Calculated properties

Task: estimate the r²SCAN+D3(BJ) result for GaBr2I (C2/m) (at 2 GPa).
Answer: largest Ga–ligand distance in the first coordination shell 2.464 Å and ΔV/V_0 -13.65 %